Simulation summary

Task: estimate the r2SCAN meta-GGA result for CsCl-type NiSi(110) surface (outermost layer NiSi, subsurface NiSi).
Answer: E_vac − EF 4.74 eV
In experiments on NiSi (Pnma), the work function is 4.84 eV.

Q: What does r2SCAN meta-GGA give for Pt₂Hf₂Sr (I4/mmm)?
A: The unscreened Drude plasma frequency ħω_p is 3.36 eV, the smallest eigenvalue of the unscreened plasma frequency tensor is 3.00 eV, the energy of the lowest-lying plasmon is 13.03 eV, the negative of the ratio of the real to the imaginary part of the permittivity at 633 nm is 0.03, the solar absorptance of an opaque sample is 50 % and the T_lum (film thickness 10 nm) is 38 %.

Q: What does r2SCAN meta-GGA give for MoNb₁₅ (Cmmm)?
A: The shear elastic modulus is 21.8 GPa, the Young modulus is 62.7 GPa, the Poisson ratio (ν) is 0.44, the ρ is 8.66 g/cm^3, the K is 179 GPa and the A^U is 6.3.

Q: What does r2SCAN + spin-orbit coupling give for IrFe₃Hf₂ (R3̄m)?
A: The μ₀M_spin is 0.88 T.

Q: What does r2SCAN meta-GGA give for PtSc₆As₂ (P6̄2m)?
A: The total DOS at the Fermi energy calculated with SOC is 0.63 per eV per atom.

Q: What does r2SCAN meta-GGA give for ZrSrN₂ (I4₁/amd)?
A: The atomic volume is 14.8 Å3/atom.

Task: estimate the r2SCAN meta-GGA result for ordered SrSnAs₀.₅P₀.₅ (P4mm).
Answer: electron-phonon interaction constant λel-ph 0.63, proportion of the total e-ph coupling strength λ carried by the three lowest-lying branches 52 %, superconducting transition temperature 1.7 K, Tc (anisotropic) 2.1 K, Tc (McMillan) 1.9 K and Tc (Allen-Dynes) 1.9 K

Task: estimate the r2SCAN+rVV10 result for PbKSb (P6₃mc).
Answer: E_form -0.41 eV atom⁻¹